Simulation summary

Hf₃Au₂Al [Fd3̄m, no. 227] by DFT (r2SCAN) -> main component Vzz of the EFG tensor at Al 0.40 ×10²¹ V/m², EFG asymmetry parameter η at the Al site 0.00
Sr₂Mg [P4/mmm, no. 123] by DFT (r2SCAN) -> main component Vzz of the EFG tensor at Mg 0.11 ×10²¹ V/m², EFG asymmetry parameter η at the Mg site 0.00, abs(CQ) for Mg 0.513 MHz, highest zero-field quadrupole resonance frequency of the Mg nuclei 0.154 MHz
C₁₄H₁₂N₂O₄ [P1̄, no. 2] by r²SCAN+rVV10 -> main component Vzz of the EFG tensor at N -7.49 ×10²¹ V/m², EFG asymmetry parameter η at the N site 0.23, abs(CQ) for N 3.70 MHz, highest zero-field quadrupole resonance frequency of the N nuclei 2.98 MHz
Na2LiNpCl8 [P2/m] by r²SCAN+U -> main component Vzz of the EFG tensor at Na 1.06 ×10²¹ V/m², EFG asymmetry parameter η at the Na site 0.30, abs(CQ) for Na 2.66 MHz, highest zero-field quadrupole resonance frequency of the Na nuclei 1.35 MHz, main component Vzz of the EFG tensor at Li -0.32 ×10²¹ V/m², EFG asymmetry parameter η at the Li site 0.03
Li4TiF7 [Imm2] by r²SCAN+U -> main component Vzz of the EFG tensor at Ti 9.37 ×10²¹ V/m², EFG asymmetry parameter η at the Ti site 0.15, abs(CQ) for Ti 56.0 MHz, highest zero-field quadrupole resonance frequency of the Ti nuclei 12.0 MHz
Ta3W2Ir [P4/mmm] by DFT (r2SCAN) -> main component Vzz of the EFG tensor at W 7.07 ×10²¹ V/m², EFG asymmetry parameter η at the W site 0.00
Pr₃Pt₃Sb₄ [I4̄3d, no. 220] by DFT (r2SCAN) -> main component Vzz of the EFG tensor at Sb -13.7 ×10²¹ V/m², EFG asymmetry parameter η at the Sb site 0.00, abs(CQ) for Sb 180 MHz, highest zero-field quadrupole resonance frequency of the Sb nuclei 54.1 MHz
Pd2PbBi [Cmc21] by DFT (r2SCAN) -> main component Vzz of the EFG tensor at Bi -15.3 ×10²¹ V/m², EFG asymmetry parameter η at the Bi site 0.61, abs(CQ) for Bi 157 MHz, highest zero-field quadrupole resonance frequency of the Bi nuclei 25.3 MHz
CsEu₂I₅ [P2₁/c, no. 14] by r²SCAN+rVV10 -> main component Vzz of the EFG tensor at Cs 3.03 ×10²¹ V/m², EFG asymmetry parameter η at the Cs site 0.53, abs(CQ) for Cs 0.252 MHz, highest zero-field quadrupole resonance frequency of the Cs nuclei 0.052 MHz
ZnNiAlO4 [C2/c] by r²SCAN+U -> main component Vzz of the EFG tensor at Zn -0.44 ×10²¹ V/m², EFG asymmetry parameter η at the Zn site 0.21, abs(CQ) for Zn 1.28 MHz, highest zero-field quadrupole resonance frequency of the Zn nuclei 0.382 MHz, main component Vzz of the EFG tensor at Ni -6.06 ×10²¹ V/m², EFG asymmetry parameter η at the Ni site 0.09
Y₂CoIr₄Si₃ [P4̄m2, no. 115] by DFT (r2SCAN) -> main component Vzz of the EFG tensor at Y 2.77 ×10²¹ V/m², EFG asymmetry parameter η at the Y site 0.37, main component Vzz of the EFG tensor at Co -2.71 ×10²¹ V/m², EFG asymmetry parameter η at the Co site 0.00, abs(CQ) for Co 27.5 MHz, highest zero-field quadrupole resonance frequency of the Co nuclei 5.90 MHz
C₁₀H₂₄Br₂GeP₂ [C2/c, no. 15] by r²SCAN+rVV10 -> main component Vzz of the EFG tensor at Br 20.9 ×10²¹ V/m², EFG asymmetry parameter η at the Br site 0.03, abs(CQ) for Br 156 MHz, highest zero-field quadrupole resonance frequency of the Br nuclei 77.9 MHz
Ca₂Pt₇ZnP₃ [I4̄m2, no. 119] by DFT (r2SCAN) -> main component Vzz of the EFG tensor at Ca 0.43 ×10²¹ V/m², EFG asymmetry parameter η at the Ca site 0.19, abs(CQ) for Ca 0.420 MHz, highest zero-field quadrupole resonance frequency of the Ca nuclei 0.090 MHz, main component Vzz of the EFG tensor at Zn 0.16 ×10²¹ V/m², EFG asymmetry parameter η at the Zn site 0.00
MnNi₁₄As [P4/mmm, no. 123] by DFT (r2SCAN) -> main component Vzz of the EFG tensor at Mn -1.13 ×10²¹ V/m², EFG asymmetry parameter η at the Mn site 0.00, abs(CQ) for Mn 9.03 MHz, highest zero-field quadrupole resonance frequency of the Mn nuclei 2.71 MHz, main component Vzz of the EFG tensor at As -0.45 ×10²¹ V/m², EFG asymmetry parameter η at the As site 0.00
NaTlZnI₄ [P2₁/m, no. 11] by r²SCAN+rVV10 -> main component Vzz of the EFG tensor at Na 0.40 ×10²¹ V/m², EFG asymmetry parameter η at the Na site 1, abs(CQ) for Na 0.996 MHz, highest zero-field quadrupole resonance frequency of the Na nuclei 0.575 MHz, main component Vzz of the EFG tensor at Tl -6.22 ×10²¹ V/m², EFG asymmetry parameter η at the Tl site 0.10
RbSnP [P63mc] by r²SCAN+rVV10 -> main component Vzz of the EFG tensor at P -4.04 ×10²¹ V/m², EFG asymmetry parameter η at the P site 0.00